First-principles data

Sc₂V₂O₇ in C2/m / HISS / maximum local spin moment 0.908 μB